DFT results

Calculations on PbLu$_6$Bi$_9$Te$_{24}$ in R3m with r2SCAN+rVV10 yield a unit cell volume (hexagonal axes, Z = 3) of 4103 Å³.
Calculations on Y$_2$NiAs$_2$ in P6$_3$/mmc with r2SCAN+rVV10 yield a unit cell volume (Z = 2) of 204.3 Å³.
With r2SCAN+rVV10, we obtain for ThBe2 in P6/mmm a unit cell volume (Z = 1) of 53.49 Å³ and a volume per atom of 17.83 Å³.
With r2SCAN, we obtain for Y$_2$CuPO$_2$ in P6$_3$/mmc a unit cell volume (Z = 2) of 183.8 Å³.
Calculations on Sr$_3$Ni$_2$O$_4$(PO$_4$)$_2$ in C2/m with r2SCAN+U yield a conventional cell volume (Z = 4) of 951.5 Å³ and a volume per atom of 12.52 Å³.
With r2SCAN, we obtain for CsK$_2$IrH$_6$ in Fm$\bar{3}$m a cell volume (40 atoms) of 662.4 Å³.
Calculations on Nb$_4$Rh$_5$Bi$_5$ in I$\bar{4}$ with r2SCAN yield a cell volume V of 612.6 Å³ and a number of formula units Z of 2.
With GFN1-xTB (tight binding), we obtain for SnSi$_2$Ge$_3$ in Cm a unit-cell volume of 294.0 Å³ and a number of formula units Z of 2.
Calculations on PtNi$_2$ in Immm with vdW-DF-C09 yield a volume of the conventional unit cell of 73.07 Å³, a number of formula units Z of 2 and a volume per atom of 12.18 Å³.
With MACE-MPA-0 (machine-learned potential), we obtain for AuCuGa in P3m1 a volume of the conventional unit cell of 46.57 Å³, a number of atoms in the cell of 3 and a volume per atom of 15.52 Å³.
With r2SCAN, we obtain for CsBi$_2$F$_7$ in C2/c a unit cell volume (Z = 4) of 699.2 Å³ and a volume per atom of 17.48 Å³.
Calculations on ScMgPd$_{14}$ in P4/mmm with r2SCAN yield a unit cell volume (Z = 1) of 242.7 Å³.
Calculations on InGaAlP$_3$ in P3m1 with PET-OMAD-S (machine-learned potential) yield a volume of the unit cell of 263.2 Å³, a number of atoms in the cell of 12 and a volume per atom of 21.93 Å³.
With r2SCAN, we obtain for Rb$_3$KBi$_2$O$_5$ in Cm a unit cell volume (22 atoms) of 521.8 Å³.
With r2SCAN, we obtain for Ti$_3$Pt$_3$ZnSb$_2$ in Cc a unit cell volume (36 atoms) of 688.3 Å³ and a volume per atom of 19.12 Å³.
Calculations on Cu$_3$Sb in P6$_3$/mmc with MACE-MPA-0 (machine-learned potential) yield a volume of the unit cell of 120.2 Å³ and a number of formula units Z of 2.